{"formula": "Er2Ni2In", "sg": "#65", "xc": "DFT-r2SCAN", "remark": "metallic, and in good metals electrons carry most of the heat", "bulk over shear modulus": 2.14, "longitudinal sound speed [km/s]": 3.87, "transverse sound speed [km/s]": 2.07, "mean sound speed [km/s]": 2.32, "Debye temperature [K]": 256, "minimum lattice thermal conductivity [W/(m K)]": 0.61}
{"formula": "La3Ga4Ge", "sg": "I4/mcm", "xc": "DFT-r2SCAN", "permittivity at 633 nm (ε1)": 2.3, "permittivity at 633 nm (ε2)": 17}
{"formula": "Mg2ZrIn", "sg": "#12", "xc": "DFT-HSE06", "density of states within about 0.4 eV of the Fermi level [states/eV per atom]": 0.379}
{"formula": "MoO2 (100) (P21/c) on top of HfO2 (210) (Pca21), fit 2", "xc": "r2SCAN+rVV10", "remark": "this method failed a lab check: work of separation", "work of separation [J/m²]": 2.16}